Computed values

Formula; Space group; Method; Remark; Result
VTi2O6; #141; r2SCAN+U; -; conventional cell volume (36 atoms) 405.7 Å³
Nb2NaKO6; #6; DFT (PBEsol); -; "volume of the conventional unit cell 126.0 Å³; number of atoms in the cell 10"
AlV3NbTa; #160; r2SCAN+D3(BJ); -; "unit-cell volume (hexagonal axes) 267.7 Å³; number of atoms in the cell 18; volume per atom 14.87 Å³"
In6Pd6Ba; #71; DFT (r2SCAN); -; "unit-cell volume 516.1 Å³; number of atoms in the cell 26; volume per atom 19.85 Å³"
Fe15O16; #1; r2SCAN+U; -; "unit cell volume 330.2 Å³; number of atoms in the cell 31"
MgZnO2; Cm; DFT (PBE); -; unit-cell volume (16 atoms) 196.4 Å³
CdTl2F4; #139; rev-vdW-DF2; -; "unit cell volume 269.0 Å³; number of atoms in the cell 14"
CuGeSiAsTe; #14; DFT (r2SCAN); -; "cell volume V 486.0 Å³; number of formula units Z 4"
ScY2LaP4; #65; DFT (r2SCAN); -; "volume of the unit cell 368.7 Å³; number of atoms in the cell 16"
Al3NiCo4; #99; EAM (force field); doubtful: it relaxed to a cell whose proportions differ from the given one's by over 8%; "unit cell volume 93.58 Å³; number of formula units Z 1; volume per atom 11.70 Å³"
WTi2N3; #71; AM05; -; "unit cell volume 114.2 Å³; number of formula units Z 2"
Ag6AsPS6; #146; PET-MAD-S 1.6 (machine-learned potential); -; "unit cell volume (hexagonal axes) 903.9 Å³; number of atoms in the cell 42; volume per atom 21.52 Å³"
KVTe2O8; C2/m; DFT (PBEsol); -; "cell volume 394.0 Å³; number of atoms in the cell 24"
Zn3SSe2; #156; DFT-LDA; -; "unit-cell volume (Z = 2) 248.4 Å³; volume per atom 20.70 Å³"
TlSrCsCl6; #149; r2SCAN+SOC; -; cell volume (9 atoms) 342.9 Å³
TiV2SiC4; #156; PET-OMAD-S (machine-learned potential); -; unit-cell volume (Z = 1) 91.20 Å³
Al6N5P; #156; PET-OMat-S (machine-learned potential); -; unit cell volume (12 atoms) 142.6 Å³
Ga3Pd2Sc2; #12; DFT (r2SCAN); -; unit cell volume (14 atoms) 240.0 Å³
Pd7Hg; Fm-3m; mBEEF; -; "unit cell volume 491.2 Å³; number of atoms in the cell 32"
ZnBaS2; #166; DFT (r2SCAN); -; "conventional cell volume (hexagonal axes) 442.7 Å³; number of atoms in the cell 12"
MgCd2HgTe4; P-42m; DFT (PBEsol); -; "unit cell volume 272.3 Å³; number of atoms in the cell 8"
Sc2Cu2O5; #33; DFT (PBEsol); -; unit cell volume (Z = 4) 399.2 Å³
Ti3Sc4N5; #194; DFT (r2SCAN); -; "unit cell volume (24 atoms) 293.0 Å³; volume per atom 12.21 Å³"
Nb2ZrBa3O9; #123; DFT (PBEsol); -; cell volume V (Z = 1) 208.9 Å³